NpOCl4 (I4/m), at 300 K; r2SCAN+rVV10; median free path ℓ of the phonons that carry heat: 13 nm; median speed of heat-carrying phonons: 4.3 km/s; median phonon scattering time for heat-carrying modes: 3.0 ps
tetragonal yttrium zirconium aluminum nitride Y2ZrAlN (P4/mmm); DFT-r2SCAN; shear modulus: 73.1 GPa; Young's modulus (Y): 179 GPa; Poisson's ratio: 0.22; density ρ: 5.09 g/cm3; incompressibility K: 107 GPa; A^U: 0.13